compound; functional; unit-cell volume (Z = 8) [Å³]
spinel Al₂MgS₄; r2SCAN meta-GGA; 1059